Simulation summary

r²SCAN predicts that ZrAsTe (Immm, orthorhombic) has a net magnetic moment μ of 0.0 Bohr magnetons per atom.
r²SCAN gives ScWO$_4$F (C2/c, monoclinic) a net magnetic moment μ of 0.0 Bohr magnetons per atom.